{"formula": "NaCu₃Hf₂O₆", "sg": "C2/m", "case": "temperature: 300", "xc": "Boltzmann equation in r²SCAN", "Tr(κL)/3 at 300 K from DFT (r2SCAN) and the Boltzmann transport equation [W/(m K)]": 6.97, "lattice thermal conductivity along the least conductive direction at 300 K (r2SCAN) [W/(m K)]": 5.21, "r2SCAN anisotropy ratio (max/min) of the lattice thermal conductivity κL at 300 K": 1.9, "mode-averaged phonon linewidth normalized by frequency at 300 K with the r2SCAN meta-GGA [%]": 2.1, "ratio of coherence conductivity κc to total lattice thermal conductivity κL at 300 K (BTE with the r2SCAN functional) [%]": 3.33}
{"formula": "Ga₄SnSb₂Te", "sg": "I-4", "case": "temperature: 300", "xc": "Boltzmann equation in r²SCAN+rVV10", "Tr(κL)/3 at 300 K from DFT (r2SCAN) and the Boltzmann transport equation [W/(m K)]": 13.03, "300 K lattice thermal conductivity (LTC) in the lowest-κ direction from r2SCAN Boltzmann transport calculations [W/(m K)]": 12.40, "lattice thermal conductivity anisotropy ratio κ_max/κ_min at 300 K (BTE, r2SCAN)": 1.08, "average phonon broadening relative to mode frequency at 300 K from the BTE with the r2SCAN functional [%]": 0.79, "ratio of coherence conductivity κc to total lattice thermal conductivity κL at 300 K (BTE with the r2SCAN functional) [%]": 1.16}
{"formula": "Sr₃MoO₆", "sg": "P2₁/c", "case": "temperature: 300", "xc": "Boltzmann equation in r²SCAN", "Tr(κL)/3 at 300 K from DFT (r2SCAN) and the Boltzmann transport equation [W/(m K)]": 1.33, "300 K lattice thermal conductivity (LTC) in the lowest-κ direction from r2SCAN Boltzmann transport calculations [W/(m K)]": 1.19, "lattice thermal conductivity anisotropy ratio κ_max/κ_min at 300 K (BTE, r2SCAN)": 1.19, "mode-averaged phonon linewidth normalized by frequency at 300 K with the r2SCAN meta-GGA [%]": 5.0, "proportion of the phonon thermal conductivity due to interband tunnelling at 300 K in r2SCAN [%]": 43}
{"formula": "Co3RhO6", "sg": "R3", "case": "temperature: 300, grain: 20", "xc": "Boltzmann equation in r²SCAN", "Tr(κL)/3 at 300 K from DFT (r2SCAN) and the Boltzmann transport equation [W/(m K)]": 59.62, "300 K lattice thermal conductivity (LTC) in the lowest-κ direction from r2SCAN Boltzmann transport calculations [W/(m K)]": 58.17, "lattice thermal conductivity anisotropy ratio κ_max/κ_min at 300 K (BTE, r2SCAN)": 1.07, "average phonon broadening relative to mode frequency at 300 K from the BTE with the r2SCAN functional [%]": 0.35, "ratio of coherence conductivity κc to total lattice thermal conductivity κL at 300 K (BTE with the r2SCAN functional) [%]": 0.19, "direction-averaged κL (r2SCAN, 300 K, 20 nm grains) [W/(m K)]": 10.4}